Simulation summary

- hexagonal Si3N4(0001) covered by MoSi2-type TaNi2(110): r2SCAN+rVV10 (remark: this method failed a lab check: work of separation) work of separation 4.13 J/m²
- tetragonal BPO4(100) covered by marcasite-type OsSb2(110): r2SCAN+rVV10 work of separation 0.18 J/m², shortest distance across 2.86 Å, interface dipole -0.01 eV
- rhombohedral Y2C(0001) covered by hexagonal NbAu2(10-10): r2SCAN+rVV10 work of separation 3.58 J/m², shortest distance across 2.72 Å, contact potential 1.38 eV
- Be(0001)–Al2O3(100) (β-gallia type) interface: r2SCAN+rVV10 (remark: this method failed its lab check) work of separation 0.33 J/m², work of adhesion (at most twice the metal's surface energy) 0.33 J/m², contact angle 147 degrees
- monoclinic Al2O3(100) covered by WC-type MoP(10-11): r2SCAN+rVV10 (remark: this method failed a lab check: work of separation) work of separation 0.82 J/m²
- wurtzite-derived Zn2PN3(100) covered by tetragonal PtS(112): r2SCAN+rVV10 work of separation 0.964 J/m², shortest distance across 2.18 Å, interface dipole 0.721 eV
- pyrite-type PdAs2(111) covered by trigonal Ti6O(0001): r2SCAN+rVV10 work of separation 3.66 J/m², shortest distance across 2.43 Å, contact potential 0.00657 eV
- cubic TiCoSb(110) covered by AlB2-type YSi2(10-10): r2SCAN+rVV10 (remark: this method failed a lab check: work of separation) work of separation 2.57 J/m²
- tetragonal AgInSe2(101) covered by rhombohedral GeSb2Te4(0001): r2SCAN+rVV10 work of separation 0.25 J/m², shortest distance across 2.97 Å, interface dipole -0.35 eV
- cubic LaPb3(100) covered by orthorhombic FeAl6(111): r2SCAN+rVV10 work of separation 1.81 J/m², shortest distance across 2.75 Å, contact potential 0.98 eV
- monoclinic Ni3Sn4(001) covered by cubic NdSe(100): r2SCAN+rVV10 work of separation 1.55 J/m², shortest distance across 2.47 Å, contact potential -1.84 eV
- Pnma Pd3B(001) on Fm-3m Cu(110), fit 2: r2SCAN+rVV10 work of separation 3.20 J/m², shortest distance across 2.04 Å, contact potential 0.458 eV
- Ag(001)–spinel-type MgGa2O4(001) interface: r2SCAN+rVV10 (remark: this method failed a lab check: a work of adhesion's change between two substrates) work of separation 0.870 J/m², work of adhesion (at most twice the metal's surface energy) 0.868 J/m², contact angle 109 degrees
- cubic BaTe(100) covered by trigonal HfTe2(0001): r2SCAN+rVV10 (remark: this method failed a lab check: work of separation) work of separation 0.341 J/m²
- γ′-Cu3Al(100) covered by orthorhombic W2C(010): r2SCAN+rVV10 work of separation 4.06 J/m², shortest distance across 2.04 Å, contact potential -0.13 eV
- chalcopyrite AgAlTe2(103) covered by tetragonal MoO2(100), coincidence cell 2: r2SCAN+rVV10 (remark: this method failed a lab check: work of separation) work of separation 1.18 J/m²
- cubic Lu2O3(100) covered by orthorhombic Ba2ZnSb2(010): r2SCAN+rVV10 work of separation 1.34 J/m², shortest distance across 2.34 Å, interface dipole 1.07 eV
- rock-salt NaI(110) covered by wurtz-stannite Cu2CdSiS4(010), coincidence cell 3: r2SCAN+rVV10 work of separation 0.425 J/m², shortest distance across 2.74 Å, interface dipole 0.585 eV
- cubic CdTe(100) covered by cubic NaF(100): r2SCAN+rVV10 work of separation 0.312 J/m², shortest distance across 2.38 Å, interface dipole -1.36 eV
- Rh(111)–ZrO2(−111) (baddeleyite type) interface: r2SCAN+rVV10 (remark: this method failed a lab check: a work of adhesion's change between two substrates) work of separation 1.46 J/m², work of adhesion (at most twice the metal's surface energy) 1.46 J/m², contact angle 117 degrees
- orthorhombic Nb5B6(010) covered by WC-type MoP(10-10): r2SCAN+rVV10 work of separation 5.48 J/m², shortest distance across 2.51 Å, contact potential 1.37 eV
- P63/mmc BaAgSb(11-20) on R-3c Al2O3(0001), fit 2: r2SCAN+rVV10 work of separation 1.11 J/m², shortest distance across 2.61 Å, interface dipole -0.154 eV
- orthorhombic BaZnOS(010) covered by tetragonal Ti5Se4(110): r2SCAN+rVV10 (remark: this method failed a lab check: work of separation) work of separation 0.53 J/m²
- monoclinic Ga2O3(100) covered by monoclinic MoO2(010): r2SCAN+rVV10 (remark: this method failed a lab check: work of separation) work of separation 0.314 J/m²
- C2/c LuNbO4(110) on R-3m Ba3As2O8(01-12): r2SCAN+rVV10 work of separation 1.41 J/m², shortest distance across 2.15 Å, interface dipole 0.340 eV
- cubic CdTe(110) covered by orthorhombic LaGaO3(100): r2SCAN+rVV10 work of separation 0.68 J/m², shortest distance across 2.21 Å, interface dipole -0.36 eV
- fergusonite GdNbO4(010) covered by Ruddlesden-Popper Ca3Ti2O7(110): r2SCAN+rVV10 work of separation 1.14 J/m², shortest distance across 2.20 Å
- R-3m NaInSe2(10-14) on Pa-3 PtAs2(110): r2SCAN+rVV10 work of separation 0.700 J/m², shortest distance across 2.44 Å, interface dipole -0.668 eV
- rock-salt NaI(100) covered by cubic CdSe(110): r2SCAN+rVV10 work of separation 0.19 J/m², shortest distance across 3.06 Å, interface dipole 0.59 eV
- SiO2(101) (P41212) covered by hexagonal WS2(0001): r2SCAN+rVV10 work of separation 0.30 J/m², shortest distance across 2.72 Å, interface dipole -1.13 eV
- rhombohedral BaSnF6(11-20) covered by cubic C(111): r2SCAN+rVV10 work of separation 0.33 J/m², shortest distance across 2.76 Å, interface dipole -0.35 eV
- Cu(111)–ilmenite-type ZnTiO3(0001) interface: r2SCAN+rVV10 (remark: this method failed a lab check: a work of adhesion's change between two substrates) work of separation 1.05 J/m², work of adhesion (at most twice the metal's surface energy) 1.05 J/m², contact angle 116 degrees